Formula, Space group, Functional, Remark, Mean electronic relative permittivity, Long-wavelength refractive index (mean over directions)
RbKAuSb, P21/m, r2SCAN+D4, doubtful, 6.584, 2.566
Ag3TeSe3Br, R3m, GGA-PBEsol, doubtful, 9.120, 3.020